First-principles data

Hg3TiS2F6 in P-3m1; r²SCAN+U+rVV10, without spin-orbit coupling, averaged at 300 K, over all directions; mean hole effective mass m_h*: 2.59 mₑ